Computed values

Within r²SCAN+rVV10, K4Ce3InSe8 (R-3m) is found to have a volume of 30 Å³ per atom.
Within DFT-r2SCAN, Ba3Al5 (P63/mmc) is found to have a phonon energy below which half of the resistivity at 77 K lies of 7.4 meV.
cubic lithium thallium titanium sulfide Li₃TlTiS₄ (P-43m) was studied in r²SCAN+rVV10, where its mean Bader charge (Li) equals 0.89 e, its mean Bader charge (Tl) equals 0.68 e, its mean Bader charge (Ti) equals 1.75 e and its mean Bader charge (S) equals -1.27 e.
L12 TiNi₃ (Pm-3m) was studied in DFT (LDA) (remark: without LO-TO splitting), where its highest zone-center phonon frequency equals 288 cm⁻¹.
Within r²SCAN+rVV10 with HSE06 band edges, Al(100) deposited on InGaSb₂(001) [zincblende (100)] (remark: this method failed a lab check: a barrier's change between two metals on one substrate) is found to have an electron barrier of 0.0335 eV and a hole barrier of 0.0790 eV.
monoclinic thallium silver molybdenum oxide TlAgMoO₄ (P2₁/m) was studied in DFT-r2SCAN, where its nearest neighbours (Mo–O) equals 1.75 Å, its nearest neighbours (Ag–O) equals 2.37 Å and its nearest neighbours (Tl–O) equals 2.48 Å.
rhombohedral Ba-Ni-Cu compound Ba₂Ni₂Cu (R-3m) (spin-orbit: if heavy) was studied in linear response in r²SCAN, where its electron-phonon coupling λ in r2SCAN, with any correction for spin-orbit coupling equals 0.22.
Within SCAN, PdTeSe (Pmn21) is found to have a density of states within about 0.2 eV of the Fermi level of 0.491 states/eV per atom and an energy relative to the P3m1 structure of 56.65 meV/atom.